Calculations on CdCl2 [R-3m] with PBE+D3(BJ) yield a lowest Γ-point phonon frequency excluding acoustic modes (imaginary reported as negative) of 125.7 cm⁻¹, an average lattice thermal conductivity at 300 K of 2.344 W m⁻¹ K⁻¹, a κ_L perpendicular to c at 300 K of 3.101 W m⁻¹ K⁻¹ and an average lattice thermal conductivity of the isotopically pure crystal at 300 K of 2.360 W m⁻¹ K⁻¹.

Calculations on AlB2-type LuB₂ with PBE yield a lowest Γ-point phonon frequency excluding acoustic modes (imaginary reported as negative) of 349.8 cm⁻¹.

Calculations on PdCu₂Sn [P-6m2, No. 187] with PET-OMat-S (machine-learned potential) yield a lowest Γ-point phonon frequency excluding acoustic modes (imaginary reported as negative) of 82.73 cm⁻¹.

Calculations on CdHgSSe [P3m1] with WC yield a lowest Γ-point phonon frequency excluding acoustic modes (imaginary reported as negative) of 25.93 cm⁻¹.

With PET-OMAD-S (machine-learned potential), we obtain for D022 TaAl₃ ((110) plane strained biaxially by -3.6%) a lowest Γ-point phonon frequency excluding acoustic modes (imaginary reported as negative) of 183.9 cm⁻¹.

With PBEsol, we obtain for AlB2-type ZrB2 [P6/mmm] (-1.6% biaxial strain in the (11-20) plane) a lowest Γ-point phonon frequency excluding acoustic modes (imaginary reported as negative) of 471.9 cm⁻¹, an electron-phonon coupling strength λ of 0.111 and an electron mean free path λ (300 K) of 55.56 nm.

With r2SCAN, we obtain for LaRuGa [P4/nmm, No. 129] a lowest Γ-point phonon frequency excluding acoustic modes (imaginary reported as negative) of 75.54 cm⁻¹.

Calculations on AgCuAl₂ [P3m1, No. 156] with PBEsol yield a lowest Γ-point phonon frequency excluding acoustic modes (imaginary reported as negative) of 74.73 cm⁻¹, a basal-plane ρ_e-ph at 300 K of 8.710 μΩ cm, a phonon resistivity ρ_ph parallel to c at T = 300 K of 10.80 μΩ cm, an electron-phonon coupling strength λ of 0.430 and an electron mean free path λ (300 K) of 12.95 nm.

Calculations on hexagonal CrSi₂ with SevenNet-l3i5 (machine-learned potential) yield a lowest Γ-point phonon frequency excluding acoustic modes (imaginary reported as negative) of 121.2 cm⁻¹.

Calculations on hcp Y ((0001) plane strained biaxially by +1.5%) with PBEsol yield a lowest Γ-point phonon frequency excluding acoustic modes (imaginary reported as negative) of 93.26 cm⁻¹, a phonon resistivity ρ_ph parallel to c at T = 300 K of 27.57 μΩ cm, an electron-phonon coupling strength λ of 0.592 and an electron mean free path λ (300 K) of 2.491 nm. Measurements on unstrained Y (hcp, P63/mmc) find a resistivity of 34.6 μΩ cm (along c, 300 K). Measurements on unstrained Y (α, P63/mmc) find an electron–phonon coupling constant of 0.3.

With EAM (force field), we obtain for hcp Mg [P63/mmc] (+3% biaxial strain in the (10-10) plane) a lowest Γ-point phonon frequency excluding acoustic modes (imaginary reported as negative) of 101.2 cm⁻¹.

With CHGNet 0.3.0 (machine-learned potential), we obtain for a 2D form of ordered Sn₀.₅Ge₀.₅Se (uniaxial strain of +0.8% in the sheet plane, transverse to the shortest primitive vector) a lowest Γ-point phonon frequency excluding acoustic modes (imaginary reported as negative) of 21.82 cm⁻¹.